Formula & Symmetry & Theory & Unit cell volume (Z = 1) [Å³] & Volume per atom [Å³] \\
\hline
SnInPt$_{2}$ & P$\bar{6}$m2 & r²SCAN & 81.12 & 20.28 \\